Simulation summary

With r²SCAN+rVV10, we obtain for wurtzite-stannite Ag2HgSe4Sn a vibrational entropy (50 K) of 96.0 J/(mol K), a vibrational entropy (100 K) of 184.0 J/(mol K), a vibrational entropy (200 K) of 303.2 J/(mol K), a vibrational entropy (298 K) of 378.4 J/(mol K), a vibrational entropy (600 K) of 516.0 J/(mol K) and a vibrational entropy (1000 K) of 616.8 J/(mol K).
Calculations on BeCd3S4 in P-43m with r²SCAN yield a vibrational entropy (50 K) of 36.8 J/(mol K), a vibrational entropy (100 K) of 89.6 J/(mol K), a vibrational entropy (200 K) of 180.8 J/(mol K), a vibrational entropy (298 K) of 248.0 J/(mol K), a vibrational entropy (600 K) of 378.4 J/(mol K) and a vibrational entropy (1000 K) of 478.4 J/(mol K).
Calculations on actinium oxide (Ac2O3) in P-3m1 with r²SCAN yield a vibrational entropy (50 K) of 17.5 J/(mol K), a vibrational entropy (100 K) of 49.5 J/(mol K), a vibrational entropy (200 K) of 105.0 J/(mol K), a vibrational entropy (298 K) of 146.5 J/(mol K), a vibrational entropy (600 K) of 227.5 J/(mol K) and a vibrational entropy (1000 K) of 290.0 J/(mol K).
With r²SCAN, we obtain for BaGeMg in P4/nmm a vibrational entropy (50 K) of 16.5 J/(mol K), a vibrational entropy (100 K) of 45.6 J/(mol K), a vibrational entropy (200 K) of 88.5 J/(mol K), a vibrational entropy (298 K) of 116.4 J/(mol K), a vibrational entropy (600 K) of 167.7 J/(mol K) and a vibrational entropy (1000 K) of 205.5 J/(mol K).
With r²SCAN, we obtain for MoS8V4 in P63/mmc a vibrational entropy (50 K) of 10 J/(mol K), a vibrational entropy (100 K) of 56 J/(mol K), a vibrational entropy (200 K) of 176 J/(mol K), a vibrational entropy (298 K) of 278 J/(mol K), a vibrational entropy (600 K) of 485 J/(mol K) and a vibrational entropy (1000 K) of 646 J/(mol K).
Calculations on BaMg2S3 in Immm with r²SCAN yield a vibrational entropy (50 K) of 18.0 J/(mol K), a vibrational entropy (100 K) of 57.6 J/(mol K), a vibrational entropy (200 K) of 129.6 J/(mol K), a vibrational entropy (298 K) of 181.8 J/(mol K), a vibrational entropy (600 K) of 281.4 J/(mol K) and a vibrational entropy (1000 K) of 357.0 J/(mol K).
With r²SCAN+rVV10, we obtain for Ag2HgI2S in Cmc21 a vibrational entropy (50 K) of 88.2 J/(mol K), a vibrational entropy (100 K) of 162.0 J/(mol K), a vibrational entropy (200 K) of 252.6 J/(mol K), a vibrational entropy (298 K) of 309.6 J/(mol K), a vibrational entropy (600 K) of 412.2 J/(mol K) and a vibrational entropy (1000 K) of 488.4 J/(mol K).
With r²SCAN+U, we obtain for Cr4OF11 in C2 a vibrational entropy (50 K) of 11 J/(mol K), a vibrational entropy (100 K) of 61 J/(mol K), a vibrational entropy (200 K) of 189 J/(mol K), a vibrational entropy (298 K) of 302 J/(mol K), a vibrational entropy (600 K) of 547 J/(mol K) and a vibrational entropy (1000 K) of 742 J/(mol K).
With r²SCAN+rVV10, we obtain for Bi6WO12 in R-3 a vibrational entropy (50 K) of 65 J/(mol K), a vibrational entropy (100 K) of 177 J/(mol K), a vibrational entropy (200 K) of 370 J/(mol K), a vibrational entropy (298 K) of 519 J/(mol K), a vibrational entropy (600 K) of 817 J/(mol K) and a vibrational entropy (1000 K) of 1053 J/(mol K).
With r²SCAN, we obtain for NaNbO2 in P63/mmc a vibrational entropy (50 K) of 1.2 J/(mol K), a vibrational entropy (100 K) of 10.0 J/(mol K), a vibrational entropy (200 K) of 37.6 J/(mol K), a vibrational entropy (298 K) of 64.8 J/(mol K), a vibrational entropy (600 K) of 125.2 J/(mol K) and a vibrational entropy (1000 K) of 174.0 J/(mol K).
With r²SCAN, we obtain for Rb3P6N11 in P4132 a vibrational entropy (50 K) of 38 J/(mol K), a vibrational entropy (100 K) of 100 J/(mol K), a vibrational entropy (200 K) of 216 J/(mol K), a vibrational entropy (298 K) of 320 J/(mol K), a vibrational entropy (600 K) of 572 J/(mol K) and a vibrational entropy (1000 K) of 798 J/(mol K).
Calculations on nickel dicyanamide (NiC4N6) in P42/mnm with r²SCAN yield a vibrational entropy (50 K) of 18 J/(mol K), a vibrational entropy (100 K) of 55 J/(mol K), a vibrational entropy (200 K) of 130 J/(mol K), a vibrational entropy (298 K) of 192 J/(mol K), a vibrational entropy (600 K) of 329 J/(mol K) and a vibrational entropy (1000 K) of 448 J/(mol K).
With r²SCAN, we obtain for Fe7Mn in I4/mmm a vibrational entropy (50 K) of 12.0 J/(mol K), a vibrational entropy (100 K) of 57.6 J/(mol K), a vibrational entropy (200 K) of 154.4 J/(mol K), a vibrational entropy (298 K) of 224.8 J/(mol K), a vibrational entropy (600 K) of 358.4 J/(mol K) and a vibrational entropy (1000 K) of 458.4 J/(mol K).
Calculations on Cu2MgO4 in I41/a with r²SCAN yield a vibrational entropy (50 K) of 4.2 J/(mol K), a vibrational entropy (100 K) of 23.8 J/(mol K), a vibrational entropy (200 K) of 72.8 J/(mol K), a vibrational entropy (298 K) of 119.0 J/(mol K), a vibrational entropy (600 K) of 221.9 J/(mol K) and a vibrational entropy (1000 K) of 305.9 J/(mol K).
Calculations on CoO3Rb2 in Cmce with r²SCAN+U yield a vibrational entropy (50 K) of 25.2 J/(mol K), a vibrational entropy (100 K) of 68.4 J/(mol K), a vibrational entropy (200 K) of 135.0 J/(mol K), a vibrational entropy (298 K) of 183.0 J/(mol K), a vibrational entropy (600 K) of 277.8 J/(mol K) and a vibrational entropy (1000 K) of 351.6 J/(mol K).
As measured, YC2 (I4/mmm) has a standard entropy of 13 cal/(mol K) (298 K). Calculations on tetragonal yttrium dicarbide (YC2) in I4/mmm with r²SCAN yield a vibrational entropy (50 K) of 3.9 J/(mol K), a vibrational entropy (100 K) of 15.3 J/(mol K), a vibrational entropy (200 K) of 39.6 J/(mol K), a vibrational entropy (298 K) of 60.0 J/(mol K), a vibrational entropy (600 K) of 102.9 J/(mol K) and a vibrational entropy (1000 K) of 138.0 J/(mol K).